Simulation summary

SrIrPdAl5 [Imm2] by r2SCAN meta-GGA => Fermi-level density of states g(EF) in the presence of SOC 0.40 per eV per atom
C6H4AgN3O3 [P-1] by r2SCAN+rVV10 => me* 3.40 m₀
Ag2MnAlSe4 [I-4], (001) facet, terminated by Mn (out of AgMn), with 2 Se beneath by r2SCAN+rVV10 => electron work function 5.98 eV
MgMnF5 [P2_1/c] by r2SCAN+U => Bader volume averaged over Mg sites 4.7 Å³, Bader volume averaged over Mn sites 7.8 Å³, Bader volume averaged over F sites 14.5 Å³
Pt (111) on an In2S3 (001) substrate, fit 2 by r2SCAN+rVV10 with HSE06 band edges (remark: this method failed a lab check: a barrier's change between two metals on one substrate) => electron barrier height 0.0785 eV, hole barrier height 1.85 eV
ScAgZn4 [P6/mmm] by r2SCAN meta-GGA => Sc 3d partial density of states at the Fermi level per eV per Sc atom 1.23, Ag 4d partial density of states at the Fermi level per eV per Ag atom 0.052, Zn 3d partial density of states at the Fermi level per eV per Zn atom 0.009
CsCeSe2 [P6_3/mmc] by r2SCAN+rVV10 => mean atomic volume 34.9 Å³/atom
Sc3In/4H-SiC (0001) stack by r2SCAN with HSE06 band edges (remark: this method failed its lab check) => electron barrier height 0.62 eV, hole barrier height 2.51 eV
Mg5Rh6Cu [C2/m], Fe_Rh (next to 2 Cu, 6 Mg and 6 Rh), 1 in 12 by DFT-LDA => DOS within ~0.4 eV of EF 0.805 states/eV per atom, spin polarisation near the Fermi level -12.42 %, net spin magnetization integrated over the cell 3.826 μB, highest spin magnetic moment among all atomic sites 2.997 μB
wurtzite GaSb [P63mc] by HSE06+SOC => Seebeck coefficient α at 300 K without doping -228 uV/K, Seebeck coefficient α at 600 K without doping -237 uV/K, Seebeck coefficient α at 900 K without doping -214 uV/K
SrBi2O6 [P-31m], element: O, hole: whole by r2SCAN, with a whole hole => first inflection point of the O K-edge with a full core hole 529.5 eV, position of the first O K-edge XANES peak (full core hole) 530.0 eV, X-ray absorption cross section at the first maximum of the oxygen K edge in the full-core-hole approximation 1.047 Mb, photon energy of the most intense O 1s NEXAFS resonance with a full core hole 535.3 eV
NiMnSbO6 [P-31c] by r2SCAN+U => modulus of elasticity in shear 68.7 GPa, modulus of elasticity 180 GPa, Poisson's coefficient ν 0.31, ρ 5.86 g/cm³, K 153 GPa, universal anisotropy index A^U 0.93
BaTm2NiO5 [Immm], (010) facet by r2SCAN+U => surface energy per unit area 1.18 J m⁻²
Ge2SO3 [Cm] by DFT-LDA (remark: doubtful: it includes the strain energy of another functional's geometry) => formation energy referenced to the P63mc phases of GeS2 and GeO2 104.1 meV atom⁻¹
Cu2Ga3 [P-3m1], +1.5% uniaxial strain along [0001] by AM05 => DOS within ~0.2 eV of EF 0.365 states/eV per atom, E_strained − E_unstrained 1.436 meV atom⁻¹, applied uniaxial stress (σ > 0 for tension) 1.818 GPa
ordered Mg0.5Zn0.5Se [R3m], Nd_Zn, in the growth that favours it most by r2SCAN+rVV10 with HSE06 band edges => defect formation energy of the +1 charge state for EF at the valence band edge -0.31 eV, defect formation energy of the 0 charge state for EF at the valence band edge 2.42 eV, defect formation energy of the -1 charge state for EF at the valence band edge 5.58 eV